Computed values

cubic Si1 W1 (2 2 1) surface in P213, no. 198
functional: DFT (r2SCAN)
surface energy per unit area: 2.57 J/m2

CaPtSi in Pnma, (010) surface, 8.7 Å film
functional: hybrid DFT (HSE06)
remark: doubtful: it includes the strain energy of another functional's geometry
surface energy per unit area: 1.05 J/m2